Calculated properties

At the r²SCAN level, HoCo3B2 (P6/mmm) shows a cell volume V of 63.83 Å³ and a number of atoms in the cell of 6.
At the r2SCAN+D3(BJ) level, NbW3S8 (C2/m) shows a volume of the unit cell (24 atoms) of 439.2 Å³.